DFT results

DFT (r2SCAN) predicts that antiperovskite Yb3AlC (Pm-3m) (on the lattice of Yb3InC) (remark: doubtful: two programs disagree under PBEsol) has a density of states within about 0.2 eV of the Fermi energy of 1.469 states/eV per atom. r²SCAN+SOC predicts that V4AuSiC2 (P-6m2, hexagonal) has a density of states within about 0.2 eV of the Fermi energy of 0.640 states/eV per atom. PET-OMat-S (machine-learned potential) gives RbKMgCl4 (I4mm, tetragonal) a polycrystalline shear modulus in the Voigt-Reuss-Hill approximation of 10.10 GPa, a Young's modulus (Voigt–Reuss–Hill average) of 26.07 GPa, a C11 of 39.45 GPa, a C12 of 9.62 GPa, a C13 of 12.70 GPa and a C33 of 38.38 GPa. DFT (PBEsol) predicts that Cr2CdC (R3m, rhombohedral) has a magnetic moment of 0.18 Bohr magnetons per atom. DFT (PBEsol) predicts that Fe3Pd5 (P4/mmm, tetragonal) (uniaxially strained by -1.6% along [100]) has a magnetic moment of 1.32 Bohr magnetons per atom. DFT (r2SCAN) predicts that Ho2MgTiO6 (P21/c) has a shear elastic modulus of 100 GPa and a modulus of elasticity in tension of 253 GPa. DFT (r2SCAN) predicts that Mg6PdCd2 (P-62m, hexagonal) has a plasma energy ħω_p of 5.94 eV, an rms Fermi velocity ⟨v_F²⟩^(1/2) of 9.29 ×10⁵ m/s, a ρλ of 13.8 ×10⁻¹⁶ Ω m², a smallest principal plasma frequency of 5.59 eV, a maximum plasma energy ħω_p of 6.10 eV and a ρλ along the most favorable axis of 13.3 ×10⁻¹⁶ Ω m². HSE06 with spin–orbit coupling gives conduction-band electrons in chalcopyrite BeSnAs2 a peak relaxation-time-normalized power factor at room temperature with S at least 100 μV K⁻¹ in absolute value of 7.0 ×10¹⁰ W/(m K² s) and a peak relaxation-time-normalized power factor at 600 K with S at least 100 μV K⁻¹ in absolute value of 57 ×10¹⁰ W/(m K² s). r²SCAN+rVV10 gives Y4Bi2SbAs (P2/m) a bulk resistivity times mean free path along the axis where the product is largest of 88.1 ×10⁻¹⁶ Ω m². r²SCAN with spin–orbit coupling predicts that conduction-band electrons in Ag2HgGeTe2S2 (C2, monoclinic) (remark: The undoped crystal's own electrons and holes change the coefficient by 10 μV/K or more up to 10¹⁸ per cm³ at 600 K and up to 10¹⁹ at 900 K, and the second set's often at heavier doping and lower temperature too. Those values hang on the gap, and on giving electrons and holes the same relaxation time. r2SCAN usually makes a gap too narrow. HSE06 gives these bands a gap of 0.75 eV) has a largest ratio of power factor to scattering time at room temperature of 4.3 ×10¹⁰ W/(m K² s), a largest ratio of power factor to scattering time at 600 K of 15 ×10¹⁰ W/(m K² s) and a largest ratio of power factor to scattering time at 900 K of 29 ×10¹⁰ W/(m K² s). r²SCAN+rVV10 with HSE06 band edges gives a hexagonal WN(10-12)/orthorhombic CaZrO3(010) Schottky contact (remark: this method failed a lab check: a barrier's change between two metals on one substrate) an electron barrier height of 1.67 eV and a hole barrier height of 3.97 eV. PET-OMat-S (machine-learned potential) gives Nb3W (Pm-3n, cubic) (+3.38% shear deformation between [001] and [110]) a lowest optical phonon frequency at Γ (imaginary shown as negative) of 103.0 cm⁻¹. r²SCAN+D3(BJ) predicts that tetradymite-type Bi2Se2Te (uniaxially strained by +1.2% along [0001]) has a m_e* of 0.15 mₑ. DFT (r2SCAN) predicts that Na4Ag2AsP (Amm2) (at 300 K) has a cutoff frequency for 50% of the phonon heat transport in 100 nm grains of 48 cm⁻¹ and a cutoff frequency for 90% of the phonon heat transport in 100 nm grains of 130 cm⁻¹. DFT (r2SCAN) predicts that Fe7Co3Al10 (P2/m, monoclinic) has a heat of formation of -0.29 eV per atom. r²SCAN+U predicts that Li2Fe(HPO4)(PO4) (P21) has a distance to the convex hull of 0.0 meV atom⁻¹ and a ρ of 3.08 g/cm³. DFT (r2SCAN) gives BaCa2LaIn4 (R-3m, rhombohedral) a D(E_F) of 0.57 per eV per atom. r²SCAN+U predicts that FrLuMo2O8 (P-3m1, trigonal) has a first-neighbor distance r(Mo–O) of 1.72 angstrom, a first-neighbor distance r(Lu–O) of 2.19 angstrom and a first-neighbor distance r(Fr–O) of 3.37 angstrom. DFT (r2SCAN) gives YAuGa4 (Cmcm, orthorhombic) a V/N of 18.9 Å³/atom. r²SCAN+rVV10 with HSE06 band edges predicts that a trigonal Si3N4(10-10)/orthorhombic AlInN2(100) [wurtzite (11-20)] junction has a ΔE_v (film relative to the substrate) of -0.15 eV and a ΔE_c (film relative to the substrate) of 3.48 eV. DFT (r2SCAN) predicts that SrCaNi2H6 (P4/mmm, tetragonal) has a spectral width of the transparent region above the lowest plasmon frequency of 0.09 eV, a width of the photon-energy range with indefinite permittivity of 0.00 eV, a chroma in the L*a*b* color space of 18, a lightness L* of 44, an a* value of -1 and a b* of -18. hybrid DFT (HSE06) gives Rb substituting for K in KPbF2Br (C2/c) (1 in 6) a ΔE_sub of 0.10 eV. DFT (r2SCAN) gives Ba2AgAu3Zn4 (P-4m2) a theoretical E_g (with SOC) of 0.00 eV. DFT (r2SCAN) gives InCr3Tc2Se8 (R-3m, rhombohedral) a magnetic moment of 0.00 Bohr magnetons per atom.